Computed values

Compound	Space group	Theory	Remark	Result
Ti₃B₂	C2/m	r²SCAN	-	unit-cell volume 718.2 Å³; number of atoms in the cell 60
CaMo₂SiO₄(PO₄)₂	C2/c	rev-vdW-DF2	-	unit-cell volume (72 atoms) 981.4 Å³
Ir₄Ga₅Al₆	R3	r²SCAN	-	unit-cell volume (hexagonal axes, Z = 6) 1393 Å³; volume per atom 15.48 Å³
Lu₂GaAlO₆	Cm	WC	-	unit-cell volume 233.6 Å³; number of atoms in the cell 20; volume per atom 11.68 Å³
Zr₄Bi₅P₃	Pm	PET-OMat-S (machine-learned potential)	-	unit-cell volume (12 atoms) 299.3 Å³
SrZnAsF	P4/nmm	r²SCAN	-	unit-cell volume 153.3 Å³; number of atoms in the cell 8; volume per atom 19.16 Å³
Au3Ag	Cmmm	PBEsol	-	unit-cell volume 135.1 Å³; number of formula units Z 2; volume per atom 16.89 Å³
ordered Sb₈Te₂.₅Se₀.₅	P2/m	rev-vdW-DF2	-	unit-cell volume (22 atoms) 690.5 Å³; volume per atom 31.39 Å³
K₂ThI₂Br₄	C2/m	rev-vdW-DF2	-	unit-cell volume 768.0 Å³; number of atoms in the cell 18
lead monoxide (PbO)	Amm2	PBEsol	-	unit-cell volume 282.9 Å³; number of atoms in the cell 12
Ir5Pt	P4/mmm	r²SCAN	-	unit-cell volume (6 atoms) 86.34 Å³; volume per atom 14.39 Å³
MgRh₂	Fd3̄m	PET-OMat-S (machine-learned potential)	-	unit-cell volume (Z = 8) 388.2 Å³
MoZn₃Ga₃	R3̄m	r²SCAN	-	unit-cell volume (hexagonal axes, Z = 3) 334.9 Å³; volume per atom 15.95 Å³
SiCN2	Pmn21	r²SCAN	-	unit-cell volume (Z = 2) 71.48 Å³; volume per atom 8.935 Å³
Cs2LaGaS4	C2	HSE06	-	unit-cell volume 610.7 Å³; number of atoms in the cell 16; volume per atom 38.17 Å³
CsK₂LuNb₂O₈	P3̄	r²SCAN	-	unit-cell volume (Z = 1) 252.4 Å³; volume per atom 18.03 Å³
LaRuZn	P6̄m2	PET-OMAD-S (machine-learned potential)	-	unit-cell volume 62.55 Å³; number of atoms in the cell 3
Y₃ScIn₄O₁₂	Pm	MACE-MPA-0 (machine-learned potential)	-	unit-cell volume 263.6 Å³; number of formula units Z 1
L12 Pt₃Cu	-	r²SCAN	-	unit-cell volume (Z = 1) 57.66 Å³; volume per atom 14.41 Å³
potassium sulphite (K₂SO₃)	P3̄m1	r²SCAN	-	unit-cell volume (12 atoms) 212.9 Å³
Na₃Er₂BiTe₆	C2/m	r2SCAN+rVV10	-	unit-cell volume 747.6 Å³; number of atoms in the cell 24
RbLiP₂S₆	C2	r²SCAN	-	unit-cell volume (20 atoms) 545.6 Å³
HfPdZn₄	P4/mmm	PBEsol	-	unit-cell volume (6 atoms) 89.50 Å³
InGaN2	P-4m2	TPSS	-	unit-cell volume 54.65 Å³; number of atoms in the cell 4
FeNi5	Cmmm	r²SCAN	-	unit-cell volume (Z = 2) 128.7 Å³; volume per atom 10.72 Å³
Sr₂GeTcO₆	P2/c	r²SCAN	-	unit-cell volume 468.4 Å³; number of atoms in the cell 40
HfZrN₂	I4₁/amd	PBEsol	-	unit-cell volume 185.6 Å³; number of formula units Z 4
SrRhGa	P4/nmm	r²SCAN	-	unit-cell volume 143.5 Å³; number of formula units Z 2; volume per atom 23.92 Å³
ordered Hf₀.₅Ti₀.₅Se₃	Pm	r2SCAN+rVV10	-	unit-cell volume (8 atoms) 181.7 Å³
Sc₃Co₆In₂Ga	C2/m	PET-OMat-S (machine-learned potential)	-	unit-cell volume (Z = 2) 347.3 Å³
FeAsSiO	P4mm	CHGNet 0.3.0 (machine-learned potential)	not the ground state; doubtful: it relaxed to a cell whose proportions differ from the given one's by over 8%	unit-cell volume 151.5 Å³; number of atoms in the cell 8
Li₂V₈Au₃H₇	I4mm	PBEsol	-	unit-cell volume 385.2 Å³; number of formula units Z 2